Calculated properties

LaAgSiS4 (Ama2)
functional: r²SCAN+rVV10
unit cell volume (Z = 4): 622.2 Å³

RbTiP2O7 (P21/c)
functional: r²SCAN+U
cell volume (44 atoms): 622.6 Å³

NiNb3Se6 (P6322)
functional: PBE
volume of the unit cell: 397.2 Å³
number of formula units Z: 2
volume per atom: 19.86 Å³

MgSn4O5 (P63mc)
functional: SevenNet-l3i5 (machine-learned potential)
remark: doubtful: it relaxed to a cell whose proportions differ from the given one's by over 8%
cell volume V: 415.5 Å³
number of formula units Z: 2

SmNi3B2 (P6/mmm)
functional: MACE-MPA-0 (machine-learned potential)
remark: doubtful: it relaxed to a cell whose proportions differ from the given one's by over 8%
unit cell volume (Z = 1): 68.97 Å³

ScZn2Al (Amm2)
functional: r²SCAN
unit cell volume: 262.6 Å³
number of atoms in the cell: 16
volume per atom: 16.41 Å³

Co3Pt2 (P-3m1)
functional: EAM (force field)
volume of the unit cell (10 atoms): 129.0 Å³

KLi5Bi2 (P3m1)
functional: HSE06
unit-cell volume: 208.5 Å³
number of formula units Z: 1

YNiAl3 (Pnma)
functional: PBEsol
volume of the conventional unit cell (Z = 4): 342.5 Å³

Ba2PdO3 (Immm)
functional: PBE
unit cell volume (12 atoms): 214.1 Å³

CaCuN (C2/c)
functional: r²SCAN
unit cell volume: 555.5 Å³
number of formula units Z: 12

ErSi (Cmcm)
functional: r²SCAN
cell volume (Z = 4): 166.5 Å³

Ga5AlPSb5 (P3m1)
functional: r²SCAN
cell volume (12 atoms): 329.9 Å³
volume per atom: 27.49 Å³

Cs2NbSeCl5 (I4mm)
functional: GAM
cell volume (Z = 2): 604.9 Å³
volume per atom: 33.61 Å³

Sr3Ga3Ge2NbO14 (P321)
functional: HSE06
unit cell volume (23 atoms): 313.3 Å³

MoIrGe (Imma)
functional: HSE06
unit-cell volume: 175.9 Å³
number of atoms in the cell: 12

SrMn3O4 (Cmmm)
functional: PBEsol
unit-cell volume (16 atoms): 205.7 Å³

Li(H2SeO3)(HSeO3) (Pc)
functional: revPBE
remark: it relaxed far from the starting structure
unit cell volume (24 atoms): 454.8 Å³

ZrO2 (Pbca)
functional: MACE-MPA-0 (machine-learned potential)
unit cell volume (Z = 8): 333.9 Å³

GaAl2PAs2 (Imm2)
functional: PET-OMAD-S (machine-learned potential)
conventional cell volume: 263.5 Å³
number of atoms in the cell: 12

TiRu3O8 (Immm)
functional: r²SCAN
volume of the conventional unit cell (Z = 2): 253.4 Å³

Tl2HgSe2 (Pbam)
functional: LDA
unit cell volume (10 atoms): 270.1 Å³

Ba2TiPbO6 (P4/mmm)
functional: PBE
volume of the unit cell: 146.8 Å³
number of formula units Z: 1
volume per atom: 14.69 Å³

Sr10Sb2Te7 (I-4m2)
functional: r²SCAN+rVV10
cell volume (Z = 2): 1433 Å³

CaPdF6 (R-3m)
functional: r²SCAN+rVV10
conventional cell volume (hexagonal axes): 287.0 Å³
number of formula units Z: 3

Th3NiRu2 (Cmcm)
functional: r²SCAN
unit cell volume (24 atoms): 533.3 Å³
volume per atom: 22.22 Å³

TiMo5 (Cmmm)
functional: PBEsol
unit cell volume: 183.2 Å³
number of atoms in the cell: 12

CuAsTe (Pnma)
functional: PBEsol
cell volume V (12 atoms): 289.9 Å³

Sn3Si2 (Imma)
functional: PET-OMAD-S (machine-learned potential)
unit cell volume: 562.8 Å³
number of formula units Z: 4

TaNbIr2 (P4/mmm)
functional: optB88-vdW
cell volume V: 64.19 Å³
number of formula units Z: 1

Al2Se5 (I4/m)
functional: AM05
unit cell volume (Z = 2): 341.8 Å³
volume per atom: 24.41 Å³

Pd3Sb (Cmcm)
functional: r²SCAN
volume of the unit cell: 261.8 Å³
number of formula units Z: 4